First-principles data

When Y4RuAu (space group C2/c, No. 15) is calculated with r²SCAN, the worst-axis ρ0λ is 30.5 ×10⁻¹⁶ Ω m².